Simulation summary

YMgAlGeO6 in P21/c
functional: DFT (r2SCAN)
cell volume: 462.4 Å³
number of atoms in the cell: 40
volume per atom: 11.56 Å³

AlGa3N4 in Pm
functional: DFT (r2SCAN)
cell volume (8 atoms): 89.04 Å³

α-Bi2Mo3O12
functional: DFT (PBE)
remark: it relaxed far from the starting structure
cell volume: 1036 Å³
number of atoms in the cell: 68
volume per atom: 15.24 Å³

rhombohedral KNbO3 in R3m
functional: DFT (PBEsol)
cell volume (hexagonal axes): 192.5 Å³
number of atoms in the cell: 15

AlCaCu2 in R-3m
functional: vdW-DF3-opt2
cell volume (hexagonal axes, 12 atoms): 225.0 Å³
volume per atom: 18.75 Å³

AgCoRh6 in P4/mmm
functional: DFT (r2SCAN)
remark: not the ground state; doubtful
cell volume (8 atoms): 110.9 Å³
volume per atom: 13.87 Å³

V2TcSi in Ama2
functional: DFT (r2SCAN)
cell volume (16 atoms): 206.1 Å³

MoS8Ti2V in Pmm2
functional: r2SCAN+rVV10
cell volume (Z = 1): 222.6 Å³
volume per atom: 18.55 Å³

Hf3W3Zn4 in Amm2
functional: DFT (PBE)
cell volume (Z = 2): 336.7 Å³

B8F12O8Si in P1
functional: DFT (r2SCAN)
cell volume (Z = 1): 384.0 Å³

B2IrLaRu in I-4m2
functional: DFT (r2SCAN)
cell volume: 158.1 Å³
number of formula units Z: 2

MoPZr in P-62m
functional: DFT (PBE)
cell volume: 144.4 Å³
number of atoms in the cell: 9

Li2PbF6 in P-31m
functional: SevenNet-0 (machine-learned potential)
cell volume: 108.5 Å³
number of atoms in the cell: 9
volume per atom: 12.06 Å³

vacancy-ordered double perovskite Cl6Rb2W in Fm-3m
functional: DFT (r2SCAN)
cell volume: 986.0 Å³
number of formula units Z: 4

AuNb2Pt in P4/mmm
functional: HSEsol+SOC
cell volume (4 atoms): 64.58 Å³

Au4Zn3Zr in P4/mmm
functional: N12
cell volume: 133.8 Å³
number of atoms in the cell: 8

As3Mn4P in Pm
functional: MACE-MPA-0 (machine-learned potential)
cell volume (8 atoms): 109.5 Å³

Cr3RuN in Pm-3m
functional: DFT (r2SCAN)
cell volume (Z = 1): 58.95 Å³

HfMn2O8W in Cmmm
functional: r2SCAN+U
cell volume (Z = 2): 275.5 Å³
volume per atom: 11.48 Å³

CoCu in P3m1
functional: EAM (force field)
cell volume (4 atoms): 46.04 Å³

H6K3Nb in P21/c
functional: DFT (r2SCAN)
cell volume (20 atoms): 348.6 Å³

B4 MgSe
functional: r2SCAN+rVV10
cell volume: 104.2 Å³
number of atoms in the cell: 4

AgSn3Te4 in P2/c
functional: r2SCAN+rVV10
cell volume (Z = 2): 470.1 Å³

Al2PSb in R3m
functional: PET-MAD-S 1.6 (machine-learned potential)
cell volume (hexagonal axes): 297.6 Å³
number of formula units Z: 3